Calculated properties

We ran r²SCAN+rVV10 on technetium(IV) chloride (TcCl<sub>4</sub>) [Pbca, no. 61] and found that its magnetization M is 0.0 Bohr magnetons per atom. We ran r2SCAN meta-GGA on ZrTeO<sub>5</sub> [P2<sub>1</sub>/c, no. 14] and found that its magnetization M is 0.0 Bohr magnetons per atom.